First-principles data

formula & space group & system & functional & remark & result \\
\hline
InAlAs2 & R3m & As on In's site, in the growth that favours it most & r2SCAN+rVV10 with HSE06 band edges & - & formation energy at the VBM for charge state +2 0.40 eV; formation energy at the VBM for charge state +1 0.68 eV; formation energy at the VBM for charge state 0 1.36 eV; formation energy at the VBM for charge state -1 3.09 eV; formation energy at the VBM for charge state -2 4.82 eV \\
orthorhombic GeO (germanium monoxide) & Pca21 & C incorporated on the O sublattice (C(O)), at the allowed chemical potentials that minimize its formation energy & r2SCAN+rVV10 with HSE06 band edges & further charges may be stable & formation energy at the VBM for charge state -1 4.25 eV; formation energy at the VBM for charge state -2 5.62 eV \\
K3AlAs2 & P-1 & interstitial Al, in the growth that favours it most & r2SCAN+rVV10 with HSE06 band edges & - & formation energy at the VBM for charge state +2 0.93 eV; formation energy at the VBM for charge state +1 0.83 eV \\
monoclinic Ba3S4I2 & C2/c & Se incorporated on the I sublattice (Se(I)), assuming phase equilibrium with the bulk decomposition products & r2SCAN+rVV10 with HSE06 band edges & - & formation energy at the VBM for charge state +1 0.19 eV; formation energy at the VBM for charge state 0 0.92 eV; formation energy at the VBM for charge state -1 1.77 eV \\
monoclinic InSb2S4Cl & C2/m & N incorporated on the S sublattice (N(S)), Wyckoff position 4i (0.4, 0, 0.98), at the chemical potential limit that most favours the defect & r2SCAN+rVV10 with HSE06 band edges & - & formation energy at the VBM for charge state -1 3.21 eV \\
brannerite-type cadmium metavanadate & C2/m & Li incorporated on the Cd sublattice (Li(Cd)), at the allowed chemical potentials that minimize its formation energy & r2SCAN with HSE06 band edges & further charges may be stable & formation energy at the VBM for charge state +1 0.78 eV; formation energy at the VBM for charge state -1 2.58 eV \\
ZnSiAsP & I212121 & Li on Zn's site, in the growth that favours it most & r2SCAN with HSE06 band edges & - & formation energy at the VBM for charge state 0 1.19 eV; formation energy at the VBM for charge state -1 1.23 eV \\
cubic ordered GaSb0.75As0.25 & P-43m & As self-interstitial (As(i)), at the allowed chemical potentials that minimize its formation energy & r2SCAN+rVV10 with HSE06 band edges & - & formation energy at the VBM for charge state +3 3.34 eV; formation energy at the VBM for charge state +2 3.14 eV; formation energy at the VBM for charge state +1 2.75 eV; formation energy at the VBM for charge state 0 2.95 eV; formation energy at the VBM for charge state -1 3.16 eV \\